Computed values

Crystal & System & Method & Remark & Anderson effective correlation energy U for the 0 charge state [eV] \\
\hline
non-crystalline N$_{40}$O$_{20}$Si$_{40}$ & Cl$_\text{i}$, arithmetic mean over sites & DFT-HSE06 & this method failed its lab check in oxides; a learned potential made the glass & -0.21 \\